Compound	Symmetry	System	Method	Remark	Result
Cs₃SbTe₄	I-43m, No. 217	-	r2SCAN+rVV10	-	enthalpy of formation -0.8 eV per atom
Sr₂Rh₃PtAs₄	P-4m2, No. 115	-	r²SCAN	-	plasma energy 4.09 eV; rms band velocity at the Fermi level 4.57 ×10⁵ m/s; ρλ 14.3 ×10⁻¹⁶ Ω m²; smallest principal plasma frequency 2.52 eV; maximum plasma frequency 4.68 eV; ρλ product along the best axis 10.7 ×10⁻¹⁶ Ω m²
rock-salt potassium hydride	-	T/K = 300	r²SCAN	-	cubic anharmonic force as a percentage of the harmonic force at classical thermal displacements 25; percent 4-phonon contribution to τ⁻¹ of heat-carrying phonons 32; percentage of lattice thermal conductivity from wave-like tunnelling 1
GdZnAsO	P4/nmm	(100) surface, 7.9 Å film	HSEsol	-	net magnetic moment μ 1.8 Bohr magnetons per atom
SnSi₂O₆	C2/c, No. 15	(110) facet, O-terminated, with SnO beneath, from the bulk band edges	HSE06	-	surface ionisation energy 8.6 eV
Zr4TaRu5	P4/mmm	-	r²SCAN	-	reflectance dip wavelength 580 nm; R at the reflectance dip 50 %
tausonite (strontium titanium trioxide)	-	Ti vacancy (V_{Ti})	HSE06	The perfect crystal gains by a distortion that a defect or a carrier set off in another calculation, so it is probably unstable at 0 K, and these numbers are for the undistorted form	charge-state transition level (+/2+) referenced to the VBM 0.99 eV; charge-state transition level (+/2+) under the CBM 2.35 eV; charge-state transition level (0/+) referenced to the VBM 1.03 eV; charge-state transition level (0/+) under the CBM 2.31 eV; charge-state transition level (4-/0) referenced to the VBM 1.16 eV; charge-state transition level (4-/0) under the CBM 2.17 eV
P-3m1 Ta2C(0001) on F-43m ThNiSn(110)	-	-	r2SCAN+rVV10	-	d_min (film–substrate) 2.56 Å; dipole potential step across the interface 1.63 eV
SrBi₄Si₃O₁₃	P6₃, No. 173	-	r²SCAN	-	energy above the convex hull 7 meV per atom; cohesive energy E_c 5.24 eV per atom; ρ_calc 6.90 g/cm³; ΔE_f with SOC -2.197 eV per atom
CoPd5Sb3	Amm2	-	r²SCAN	-	modulus of rigidity (G) 19 GPa; Young's modulus 54 GPa
Y₂Co₂Al	Immm, No. 71	-	r²SCAN	-	ε_2^inter(3 eV) 12; ε_2^inter(5 eV) 6.1
Ag₂CdSnS₂Se₂	P1, No. 1	-	WC	-	calculated band-gap energy 0.0 eV
rhombohedral bismuth(III) iodide	-	Se substituting for I (Se_{I})	r2SCAN+rVV10 with HSE06 band edges	-	number of unpaired electrons in the +3 charge state 0.00; number of unpaired electrons in the 0 charge state 1; number of unpaired electrons in the -1 charge state 0.00
RhAsTe	Pca2₁, No. 29	-	r²SCAN	-	electron DOS mass m_de 1.9 m_0; effective conduction band density of states (300 K) 6.8e+19 per cm³; energy difference between the first and second conduction bands 0.09 eV; effective hole mass 0.33 m_0; m_dh* 1.0 m_0; valence-band effective DOS at 300 K 2.5e+19 per cm³
Y₂SnN	P6₃/mmc, No. 194	-	PET-OMat-S (machine-learned potential)	-	lowest zone-centre optic mode frequency (negative when imaginary) 53.84 1/cm
Li2CuW2O8	P-1	-	r²SCAN	-	energy above the convex hull 0.0 meV per atom; cohesive energy E_c 5.66 eV per atom; ρ_calc 6.85 g/cm³; ΔE_f with SOC -2.134 eV per atom
CrSiF6·4H2O	P21/c	-	r2SCAN+U+rVV10	-	chromium electric field gradient (V_zz) -3.69 ×10²¹ V/m²; Cr-site field-gradient asymmetry parameter 0.22; magnitude of the Cr quadrupole coupling constant 13.4 MHz; highest zero-field quadrupole resonance frequency of the Cr nuclei 6.74 MHz; silicon electric field gradient (V_zz) -1.39 ×10²¹ V/m²; Si-site field-gradient asymmetry parameter 0.48
TiNb₃C₂N₂	P4/mmm, No. 123	-	r2SCAN+SOC	-	volume per atom 11 Å³/atom
Ag₃NSeO₃	R3c, No. 161	-	r²SCAN	signs depend on the cell's orientation	SHG coefficient d22 14.3 pm/V; SHG coefficient d31 -5.82 pm/V; SHG coefficient d33 -3.08 pm/V
V₃IBr₇	Cm, No. 8	-	r2SCAN+U+rVV10	-	volume per atom 28 Å³/atom
LiGeVTe₃	P2₁/m, No. 11	-	r2SCAN+rVV10	-	volume per atom 25 Å³/atom
Sc₂Zn₁₆Ge	R3m, No. 160	-	r²SCAN	-	DOS at E_F 0.27 per eV per atom
CaTiPt₂	P4/mmm, No. 123	-	r²SCAN	-	DOS at E_F 0.66 per eV per atom
V₂CrRh₉	P4/mmm, No. 123	-	r²SCAN	-	average V Bader charge 1.29 e; average Cr Bader charge 1.01 e; average Rh Bader charge -0.40 e